DFT results

Mg2Ga2PN (Imma, No. 74) by BEEF-vdW (remark: doubtful: the cell and its end members may not have kept one structure) => formation energy referenced to the P4/nmm phases of MgGaN and MgGaP 99.30 meV/atom